We ran SevenNet-l3i5 (machine-learned potential) on Lu<sub>2</sub>CdSiO<sub>6</sub> (R-3) and found that its unit cell volume (hexagonal axes) is 356.7 Å³ and its number of atoms in the cell is 30.
We ran MS0 on La2Sc3P4As (Imm2) and found that its volume of the unit cell (20 atoms) is 460.3 Å³.
We ran DFT (r2SCAN) on NbMnGe (P-62m) and found that its cell volume V is 138.5 Å³, its number of atoms in the cell is 9 and its volume per atom is 15.39 Å³.
When InRb<sub>6</sub>P<sub>3</sub> (P1) is calculated with r²SCAN+rVV10, the cell volume V is 716.8 Å³ and the number of formula units Z is 2.